Ba2CuAgSb2 [P-6m2] was studied in r²SCAN+rVV10, where its incompressibility equals 48 GPa. The neutral N<sub>i</sub> defect in Ti<sub>5</sub>Si [R32, No. 155] (supercell of 24 atoms) was studied in LDA, where its DOS within ~0.4 eV of E<sub>F</sub> equals 1.032 states/eV per atom. GeSn<sub>6</sub>C [R3m, No. 160] (at 2 gigapascals) was studied in r2SCAN, where its volumetric change equals -3.931 %. Within r²SCAN+rVV10, the hexagonal LaCu<sub>2</sub>(0001)/wurtz-stannite Cu<sub>2</sub>CdSiS<sub>4</sub>(010) interface (remark: this method failed a lab check: work of separation) is found to have an ideal work of separation (W<sub>sep</sub>) of 1.17 J/m2. Within r²SCAN with HSE06 band edges, S vacancy in ternary skutterudite Ge3Ir2S3 [R-3] (site 18f at 0.03 0.19 0.83) (remark: further charges may be stable) is found to have an unpaired electron count at charge 0 of 0.00 and an unpaired electron count at charge -1 of 1. Within r²SCAN+rVV10, amorphous Hf37La31Al25Ba7 oxide (remark: a learned potential made the glass) is found to have a harmonic phonon specific heat at 500 K of 0.390 kJ/(kg K) and a harmonic phonon specific heat at 600 K of 0.403 kJ/(kg K). Within r²SCAN+rVV10, the hexagonal BeO(11-20)/chalcopyrite-type CuPN<sub>2</sub>(101) interface is found to have an ideal work of separation (W<sub>sep</sub>) of 0.864 J/m2, a minimum interfacial distance of 1.80 Å and an interfacial dipole of 0.240 eV. Within r²SCAN+rVV10, LaSnTe [P4/nmm, No. 129] is found to have a R at λ = 450 nm of 37 %, a R at λ = 550 nm of 29 %, a R at λ = 633 nm of 34 % and a R at λ = 650 nm of 36 %. Within r²SCAN + SOC, RbTlRhF6 [P312, #149] is found to have an anisotropy constant K of -0.66 MJ/m³ and a MAE of -0.74 meV per magnetic atom. The Al<sub>Ge</sub>-As<sub>Ge</sub> associate in rutile GeO<sub>2</sub> was studied in PBE0, where its binding energy E<sub>b</sub> ((Al<sub>Ge</sub>–As<sub>Ge</sub>)<sup>×</sup> formed from Al<sub>Ge</sub>′ + As<sub>Ge</sub><sup>•</sup>, energy cost of separating the pair) equals 0.45 eV. γ-MoC [P-6m2] (+1.5% biaxial strain in the (0001) plane) was studied in PET-OMAD-S (machine-learned potential), where its atomic volume equals 10.4 Å3/atom. Within r2SCAN, In<sub>3</sub>TaO<sub>7</sub> [P-1, No. 2] is found to have an elastic modulus c<sub>45</sub> of 26.2 GPa, an elastic modulus c<sub>46</sub> of -8.9 GPa and an elastic modulus c<sub>56</sub> of 15.0 GPa.